Calculated properties

Ir2Co3Ag [P3m1] by GGA-PBEsol (remark: another spin order may be lower) → magnetic moment per formula unit 5.90 μB
InHf6N3 [P21/m] by r²SCAN → total magnetic moment 0.00 μB per formula unit
V2ReS4Se2 [P3m1] by HISS (remark: another spin order may be lower) → total magnetic moment 3.00 μB per formula unit
BiTaO4 [P2/c] by r2SCAN+rVV10 → magnetic moment per formula unit 0.00 μB
Ir2H [P-31m] by r²SCAN → magnetic moment 0.00 μB per formula unit
CuCrO2 [C2/m] by AM05 → total magnetic moment 0.00 μB per formula unit
KLiBeF4 [R3] by r2SCAN+rVV10 → magnetic moment per formula unit 0.00 μB
pyrochlore Ca2Nb2O7 by HSE06 → net moment 0.00 μB/formula unit
TlCdCl3 [P4/mmm] by r2SCAN+rVV10 → net moment per formula unit 0.00 μB
ScPaS3 [Cmcm] by r²SCAN → total spin moment 0.00 μB/formula unit
LaCeIr4 [F-43m] by r²SCAN → total magnetic moment 0.73 μB per formula unit
Mn4PtPd2Ni3 [P4mm] by HSE06 (remark: doubtful: it relaxed to a cell whose proportions differ from the given one's by over 8%; another spin order may be lower) → total magnetic moment 20.52 μB per formula unit
Li8PtO6 [R-3] by r2SCAN+rVV10 → total magnetic moment per formula unit 0.00 Bohr magnetons
Cu2SiTe3 [Cc] by r²SCAN → net magnetic moment 0.00 μB/formula unit
UAsS [I4/mmm] by PBEsol+SOC (remark: doubtful) → magnetic moment 1.48 μB/formula unit
K7CuF9 [R3m] by r²SCAN → total magnetic moment 0.00 μB per formula unit
Co2Zn2Ta2O9 [P-3c1] by r²SCAN → net moment per formula unit 0.00 μB
CdCoNiPb [F-43m] by r²SCAN (remark: another spin order may be lower) → magnetic moment 1.66 μB per formula unit
BeFeCrO4 [Pnma] by r2SCAN+U → magnetic moment 0.00 μB/formula unit
Hf2Bi [I4/mmm] by r2SCAN+rVV10 → total spin moment 0.00 μB/formula unit
V3PdC [C2/m] by r²SCAN → magnetic moment 0.00 μB per formula unit
Ag2Zn11Al3 [P-6m2] by r2SCAN+rVV10 → net moment 0.00 μB/formula unit
Te6O11Cl2 [P21] by r2SCAN+D4 → net moment per formula unit 0.00 μB
CuMnO2 [P-1] by r²SCAN → net magnetic moment 0.00 μB/formula unit
Li4Sr4Sb3As [Pmc21] by r²SCAN → total magnetic moment 0.00 μB per formula unit
Li2Pd2Sb [R-3m] by GGA-PBE → total spin moment 0.00 μB/formula unit
TaMoCo5Pt [C2] by GGA-PBEsol (remark: another spin order may be lower) → total magnetic moment 1.78 μB per formula unit
Ca2Fe2N3 [C2/m] by r²SCAN → total spin moment per formula unit 0.00 μB
K2Nb3F9 [P-1] by r²SCAN → total magnetic moment 0.00 μB per formula unit
Cs6Mn2O7 [P21/c] by r²SCAN → magnetic moment 0.00 μB/formula unit
Li2Mg5In2O9 [C2/m] by r2SCAN+rVV10 → net moment 0.00 μB/formula unit
Ba4AsO2 [R-3m] by rev-vdW-DF2 → net magnetic moment 0.00 μB/formula unit